Simulation summary

Q: What does PBEsol give for Pb4 S4 Se1 Zn1 (R3m, No. 160)?
A: The electron effective mass is 0.77 mₑ.

Task: estimate the r2SCAN + SOC result for CuPt-type In0.5Ga0.5P.
Answer: electrical conductivity per relaxation time σ/τ of the undoped material at 600 K 0.00012 ×10¹⁸ per Ω m s and electrical conductivity per relaxation time σ/τ of the undoped material at 900 K 0.0072 ×10¹⁸ per Ω m s

Task: estimate the r2SCAN result for Mg4 Y1 Zn2 (P42/mnm, No. 136).
Answer: interstitial electron count per f.u. 0.33

Q: What does r2SCAN+rVV10 give for Ag1 Al1 Cd2 Se4 (I-42m, No. 121)?
A: The electron effective mass is 0.14 mₑ.